{"compound": "Ni3(P2O7)2", "space_group": "P1", "method": "r2SCAN+U", "shortest P–O distance [Å]": 1.49, "shortest Ni–O distance [Å]": 1.89}
{"compound": "La2FeGaO6", "space_group": "P2_1/c", "method": "r2SCAN+U and HSE06", "highest longitudinal-optic (LO) polar mode frequency [cm-1]": 655}
{"compound": "SmNiSi3", "space_group": "Cmmm", "method": "DFT (r2SCAN)", "Im ε_inter at ħω = 0.5 eV": 34, "Im ε_inter at ħω = 0.75 eV": 24, "Im ε_inter at ħω = 1 eV": 18, "Im ε_inter at ħω = 1.25 eV": 20, "Im ε_inter at ħω = 1.5 eV": 18, "Im ε_inter at ħω = 2 eV": 20}
{"compound": "SrPd2In2", "space_group": "I4/mmm", "method": "DFT (r2SCAN)", "Im ε_inter at ħω = 3 eV": 5.6, "Im ε_inter at ħω = 5 eV": 4.8}
{"compound": "Ca2SnO4", "space_group": "Pbam", "system": "oxygen vacancy (VO), Wyckoff position 4g (0.23, 0.05, 0)", "method": "hybrid DFT (HSE06)", "remark": "further charges may be stable", "zero-phonon energy for hole capture at a centre of charge +1 [eV]": 2.98, "Franck-Condon shift dFC for capture of a hole by a center of charge +1 [eV]": 1.14, "⟨ħω⟩ (h⁺ capture, initial q = +1) [meV]": 49, "lower bound on the HR factor for hole capture at charge +1": 23.4, "classical hole capture barrier (q = +1) [eV]": 0.75, "luminescence band maximum for radiative capture of a hole by the defect with charge +1 [eV]": 1.85}
{"compound": "CaLaPt", "space_group": "P4/mmm", "method": "DFT (r2SCAN)", "average volume of calcium atoms by Bader partitioning [Å3]": 23.5, "average volume of lanthanum atoms by Bader partitioning [Å3]": 30.7, "average volume of platinum atoms by Bader partitioning [Å3]": 45.7}
{"compound": "ordered CdTe0.5S0.5", "space_group": "P-4m2", "method": "r2SCAN + SOC", "remark": "The undoped crystal's own electrons and holes change the coefficient by 10 μV/K or more up to 10¹⁸ per cm³ at 900 K, and the second set's often at heavier doping and lower temperature too. Those values hang on the gap, and on giving electrons and holes the same relaxation time. r2SCAN usually makes a gap too narrow. HSE06 gives these bands a gap of 1.15 eV", "intrinsic carrier concentration at 600 K [per cm³]": 6.3e+15, "intrinsic carrier concentration at 900 K [per cm³]": 1.7e+17}
{"compound": "Y3Sb5O12", "space_group": "I-43m", "method": "Boltzmann equation in r2SCAN", "proportion of κL due to wave-like phonon tunnelling at 300 K (Boltzmann equation, r2SCAN) [%]": 33.14, "anisotropy factor κ_lat(max)/κ_lat(min) at T = 300 K from the BTE with the r2SCAN meta-GGA": 1.00, "minimum over directions of the lattice thermal conductivity κl at 300 K from r2SCAN Boltzmann transport [W/m-K]": 1.67, "average relative linewidth ⟨Γ/ω⟩ at 300 K from the r2SCAN phonon Boltzmann equation [%]": 4.39, "κl,avg at T = 300 K (r²SCAN) [W/m-K]": 1.67}
{"compound": "Sr3SnO", "space_group": "P6_3/mmc", "method": "hybrid DFT (HSE06)", "calculated band gap Eg [eV]": 1.2}
{"compound": "fluorite-type NiSi2", "method": "linear response in r2SCAN", "electron-phonon coupling strength from r²SCAN with any correction for spin-orbit interaction": 0.27}
{"compound": "Ti3CuAl2N", "space_group": "Fd-3m", "method": "DFT (r2SCAN)", "Im ε_inter at ħω = 0.5 eV": 54, "Im ε_inter at ħω = 0.75 eV": 44, "Im ε_inter at ħω = 1 eV": 41, "Im ε_inter at ħω = 1.25 eV": 25, "Im ε_inter at ħω = 1.5 eV": 22, "Im ε_inter at ħω = 2 eV": 22}
{"compound": "Pb3HgSe4", "space_group": "P1", "method": "PET-OMAD-S (machine-learned potential)", "formation enthalpy [eV per atom]": -0.4}
{"compound": "C15H17F2NO2", "space_group": "P2_1", "method": "r2SCAN+rVV10", "volume [A^3/atom]": 9}
{"compound": "PdCuAg", "space_group": "Cmcm", "method": "DFT (r2SCAN)", "volume [A^3/atom]": 15}
{"compound": "Ni3AgCuIn3", "space_group": "Pmm2", "method": "TM", "volume [A^3/atom]": 15}
{"compound": "ordered Sc0.5Ga0.5N", "space_group": "R-3m", "system": "+1.6% [11-20] uniaxial strain", "method": "SCAN+rVV10", "calculated lowest direct bandgap [eV]": 3.257}
{"compound": "Mg3Ni4Ga2", "space_group": "C2/m", "method": "DFT (r2SCAN)", "K0 [GPa]": 85}
{"compound": "CuC2N8·H2O", "space_group": "C2/c", "method": "DFT (r2SCAN)", "rate of change of the band gap with pressure [meV/GPa]": -13.0, "calculated band-gap deformation potential dE_g/d ln V [eV]": 0.41, "calculated dE_g^dir/d ln V [eV]": 0.41, "relative change in magnetic moment per unit volumetric strain, (dM/M)/(dV/V)": 0.00, "K [GPa]": 31.6}
{"compound": "KLiCeS3", "space_group": "P2_1/m", "method": "r2SCAN+rVV10", "calculated band gap Eg [eV]": 1.3}
{"compound": "SrFe2O4", "space_group": "P2_1/m", "method": "r2SCAN+U", "a-axis electron effective mass [mₑ]": 0.89}
{"compound": "Ag5BiS4", "space_group": "Immm", "method": "DFT (r2SCAN)", "energy above the hull (EAH) [meV per atom]": 71, "cohesive energy (E_coh) [eV per atom]": 2.98, "density ρ [g/cm3]": 6.74, "formation energy with SOC [eV per atom]": -0.100}
{"compound": "Tl2Mo9S11", "space_group": "R-3", "method": "DFT (r2SCAN)", "density of states at the Fermi energy including spin-orbit interaction [per eV per atom]": 0.39}
{"compound": "CaCoC", "space_group": "P2_1/c", "method": "DFT (r2SCAN)", "elastic stiffness constant C11 [GPa]": 121, "elastic stiffness constant C12 [GPa]": 74.7, "elastic stiffness constant C13 [GPa]": 87.6, "elastic stiffness constant C22 [GPa]": 169, "elastic stiffness constant C23 [GPa]": 118, "elastic stiffness constant C33 [GPa]": 200}
{"compound": "Hf2Si on Si(110), with segregated Ga", "method": "r2SCAN with HSE06 band edges", "remark": "this method failed its lab check", "Schottky barrier Φn [eV]": 0.48, "Schottky barrier Φp [eV]": 0.64}
{"compound": "La3MgPd8", "space_group": "R3m", "method": "DFT (r2SCAN)", "abs. cross section per particle volume (small sphere in water, 400–700 nm) [μm²/μm³]": 15, "abs. cross section per particle volume (small sphere in water, 700–1350 nm) [μm²/μm³]": 4.9}
{"compound": "BiCuS2", "space_group": "Pnma", "system": "nickel dopant on a copper site (NiCu)", "method": "r2SCAN+rVV10 with HSE06 band edges", "emission FWHM at 300 K for electron capture in charge state +1 [eV]": 0.20}
{"compound": "YAgTe2", "space_group": "P-421m", "method": "r2SCAN+rVV10", "remark": "without LO-TO splitting", "highest phonon wavenumber at q = 0 (without LO–TO splitting) [cm-1]": 165}
{"compound": "CaCu2GaSi", "space_group": "Imm2", "method": "DFT (r2SCAN)", "average volume of calcium atoms by Bader partitioning [Å3]": 13.3, "average volume of copper atoms by Bader partitioning [Å3]": 16.7, "average volume of gallium atoms by Bader partitioning [Å3]": 17.2, "average volume of silicon atoms by Bader partitioning [Å3]": 20.2}
{"compound": "NiSi3P4", "space_group": "I-42m", "system": "at T = 600 K", "method": "DFT (r2SCAN)", "median mean free path of heat-carrying phonons [nm]": 95, "median vg (heat carriers) [km s⁻¹]": 4.0, "median lifetime of the phonons responsible for heat conduction [ps]": 20}
{"compound": "ZnSe1−xTex (x = 0.6875)/CdxMg1−xSe (x = 0.375) heterojunction grown on InP(001)", "method": "HSE06 + SOC", "electron barrier from ZnSe0.3125Te0.6875 into Cd0.375Mg0.625Se [eV]": -0.512, "hole barrier from ZnSe0.3125Te0.6875 into Cd0.375Mg0.625Se [eV]": 1.219, "calculated band gap Eg of ZnSe0.3125Te0.6875 [eV]": 1.854, "calculated band gap Eg of Cd0.375Mg0.625Se [eV]": 2.562}
{"compound": "MgNi2B2", "space_group": "I4/mmm", "method": "MACE-MPA-0 (machine-learned potential)", "arithmetic mean of the Voigt and Reuss shear moduli [GPa]": 87.74, "polycrystalline Young's modulus (Hill) [GPa]": 224.7, "second-order elastic constant C11 [GPa]": 267.0, "second-order elastic constant C12 [GPa]": 145.0, "second-order elastic constant C13 [GPa]": 111.6, "second-order elastic constant C33 [GPa]": 266.1}
{"compound": "AgZnTe2", "space_group": "I-42d", "system": "+1.5% [110] uniaxial strain", "method": "PET-OMat-S (machine-learned potential)", "volume [A^3/atom]": 31}